Calculated properties

With r2SCAN shifted to the HSE06 gap, we obtain for Ra2AcRuO6 (radium actinium ruthenium oxide) (C2/m) a refractive index for 589 nm light polarised parallel to the b-axis of 2.32, a refractive index along the c axis at 589 nm of 2.32 and a refractive index at 589 nm normal to the bc plane of 2.35.